DFT results

1. ilmenite CdTiO3 (R-3), electrons: HSE06 with spin–orbit coupling Seebeck coefficient (1e+18 cm⁻³ doping, 600 K) -774 μV K⁻¹, Seebeck coefficient (1e+19 cm⁻³ doping, 600 K) -576 μV K⁻¹, Seebeck coefficient (1e+20 cm⁻³ doping, 600 K) -378 μV K⁻¹, Seebeck coefficient (1e+21 cm⁻³ doping, 600 K) -179 μV K⁻¹
2. P2PtSi3 (P1), CB electrons: r2SCAN with spin–orbit coupling (remark: The undoped crystal's own electrons and holes change the coefficient by 10 μV/K or more up to 10¹⁸ per cm³ at 900 K, and the second set's often at heavier doping and lower temperature too. Those values hang on the gap, and on giving electrons and holes the same relaxation time. r2SCAN usually makes a gap too narrow. HSE06 gives these bands a gap of 1.00 eV) Seebeck coefficient (1e+18 cm⁻³ doping, 600 K) -472 μV K⁻¹, Seebeck coefficient (1e+19 cm⁻³ doping, 600 K) -282 μV K⁻¹, Seebeck coefficient (1e+20 cm⁻³ doping, 600 K) -137 μV K⁻¹, Seebeck coefficient (1e+21 cm⁻³ doping, 600 K) -80 μV K⁻¹